| Crystal | Symmetry | Case | Functional | Remark | Result |
|---|---|---|---|---|---|
| α-Al2O3 | R-3c | Ti on Al's site next to Y on Al's site | r2SCAN | - | trap level Et − Ev (2+/+) -0.42 eV; trap level Et − Ev (+/0) 3.73 eV; trap level Et − Ev (0/−) 5.27 eV; trap level Et − Ev (−/2−) 7.05 eV |
| quartz-type gallium arsenate | - | Asᵢ | HSE06 | further charges may be stable | trap level Et − Ev (3+/2+) 3.02 eV; trap depth Ec − Et (3+/2+) 2.39 eV; trap level Et − Ev (2+/+) 3.30 eV; trap depth Ec − Et (2+/+) 2.11 eV; trap level Et − Ev (+/0) 5.25 eV; trap depth Ec − Et (+/0) 0.16 eV |
| rhombohedral silver bismuth selenide | R3̄m, rhombohedral | Bi_Ag | DD-RSH-CAM | further charges may be stable | trap level Et − Ev (2+/+) 0.68 eV; trap depth Ec − Et (2+/+) 0.00 eV; trap level Et − Ev (+/0) 0.68 eV; trap depth Ec − Et (+/0) 0.00 eV |
| C₂H₄K₂N₂O₅ | P2₁/c, monoclinic | V_K, 4e (0.19, 0.74, 0.22) | HSE06 | further charges may be stable | trap level Et − Ev (0/−) 0.66 eV; trap depth Ec − Et (0/−) 3.85 eV |
| AgCuZnSnTe4 | I-4 | F on Te's site | r²SCAN+rVV10 with HSE06 band edges | further charges may be stable | trap level Et − Ev (+/−) 0.14 eV; trap depth Ec − Et (+/−) 0.30 eV |
| h-boron nitride | - | Ca_B | HSE06 | - | trap level Et − Ev (+/0) 1.35 eV; trap depth Ec − Et (+/0) 4.17 eV; trap level Et − Ev (0/−) 2.32 eV; trap depth Ec − Et (0/−) 3.20 eV |
| GeSeS | P2₁/c, monoclinic | Hᵢ | DD-RSH-CAM | - | trap level Et − Ev (+/−) 2.26 eV; trap depth Ec − Et (+/−) 0.93 eV |
| layered perovskite strontium orthotitanate | - | Oᵢ | HSE06 | - | trap level Et − Ev (+/0) 0.78 eV; trap depth Ec − Et (+/0) 2.74 eV; trap level Et − Ev (0/2−) 2.58 eV; trap depth Ec − Et (0/2−) 0.93 eV |
| lithium hexafluorohafnate | P3̄1m, trigonal | S_F | r²SCAN with HSE06 band edges | further charges may be stable | trap level Et − Ev (3+/2+) 2.85 eV; trap depth Ec − Et (3+/2+) 7.06 eV; trap level Et − Ev (2+/+) 3.21 eV; trap depth Ec − Et (2+/+) 6.69 eV; trap level Et − Ev (+/0) 4.08 eV; trap depth Ec − Et (+/0) 5.83 eV |
| hexagonal tungsten disilicide | - | In_Si | DD-RSH-CAM | - | trap level Et − Ev (0/−) 0.00 eV; trap depth Ec − Et (0/−) 0.26 eV |
| disilicon dinitride oxide | Cmc2₁, orthorhombic | Siᵢ | HSE06 | - | trap level Et − Ev (0/−) 4.79 eV; trap depth Ec − Et (0/−) 1.80 eV; trap level Et − Ev (−/2−) 4.88 eV; trap depth Ec − Et (−/2−) 1.71 eV |
| gamma-Sr₂GeSe₄ | - | Sb_Ge | DD-RSH-CAM | - | trap level Et − Ev (+/0) 2.29 eV; trap depth Ec − Et (+/0) 1.00 eV; trap level Et − Ev (0/−) 2.50 eV; trap depth Ec − Et (0/−) 0.79 eV |
| monoclinic gallium oxide | - | Zn_Ga-Hf_Ga pair | HSE06 | - | trap level Et − Ev (+/0) 0.58 eV; trap depth Ec − Et (+/0) 3.60 eV |
| BaGeSiS₄ | P2₁/m, monoclinic | V_S, crystallographic site 4f, (x, y, z) = (0.29, 0.5, 0.59) | HSE06 | further charges may be stable | trap level Et − Ev (2+/0) 1.38 eV; trap depth Ec − Et (2+/0) 2.02 eV; trap level Et − Ev (0/−) 2.87 eV; trap depth Ec − Et (0/−) 0.53 eV; trap level Et − Ev (−/2−) 3.22 eV; trap depth Ec − Et (−/2−) 0.18 eV |
| CaIn₂P₂ | P6₃/mmc, hexagonal | O_P | r²SCAN with HSE06 band edges | - | trap level Et − Ev (−/2−) 0.77 eV; trap depth Ec − Et (−/2−) 0.35 eV; trap level Et − Ev (2−/3−) 0.86 eV; trap depth Ec − Et (2−/3−) 0.26 eV |
| La₃BO₃N₂ | Pnma, orthorhombic | S_N, 4c site (0.23, 0.25, 0.53) | r²SCAN with HSE06 band edges | further charges may be stable | trap level Et − Ev (+/0) 2.13 eV; trap depth Ec − Et (+/0) 0.02 eV |
| Sc₂TeSe₂ | Immm, orthorhombic | V_Sc | HSE06 | - | trap level Et − Ev (+/3−) 0.39 eV; trap depth Ec − Et (+/3−) 0.95 eV |
| chalcostibite-type copper antimony diselenide | - | Sb_Cu | r²SCAN+rVV10 with HSE06 band edges | further charges may be stable | trap level Et − Ev (2+/+) 1.17 eV; trap depth Ec − Et (2+/+) 0.04 eV; trap level Et − Ev (+/0) 1.20 eV; trap depth Ec − Et (+/0) 0.01 eV |
| MgZn₂Te₃ | Cc, monoclinic | Al_Zn, Wyck. 4a, frac. coords. 0.0 0.42 -0.0 | r²SCAN+rVV10 with HSE06 band edges | - | trap level Et − Ev (+/−) 2.27 eV; trap depth Ec − Et (+/−) 0.32 eV |
| PZT 50/50 | R3m, rhombohedral | P_O, at (0.18, 0.82, 0.8) on the 9b Wyckoff position | HSE06 | further charges may be stable | trap level Et − Ev (3+/−) 2.40 eV; trap depth Ec − Et (3+/−) 1.50 eV |
| ordered MgTe₀.₅Se₀.₅ | Cm, monoclinic | Cr_Mg, Wyck. 2a, frac. coords. 0.23 0 0.74 | HSE06 | - | trap level Et − Ev (+/0) 0.44 eV; trap depth Ec − Et (+/0) 2.57 eV; trap level Et − Ev (0/−) 2.13 eV; trap depth Ec − Et (0/−) 0.88 eV |
| melt-quenched amorphous La₂Hf₂O₇ | - | Mg_La, avg. over sites | r2SCAN | the same calculation in HSE06 failed its lab check; a learned potential made the glass | trap level Et − Ev (0/−) 0.22 eV |
| 1T-ZrSe2 | P-3m1 | interstitial Zr | HSE06 | further charges may be stable | trap level Et − Ev (+/0) 0.96 eV; trap depth Ec − Et (+/0) 0.00 eV |
| LiNbO3-type magnesium titanate | R3c, rhombohedral | V_Ti | HSE06 | further charges may be stable | trap level Et − Ev (4+/3+) 1.13 eV; trap depth Ec − Et (4+/3+) 3.98 eV; trap level Et − Ev (+/0) 1.94 eV; trap depth Ec − Et (+/0) 3.17 eV |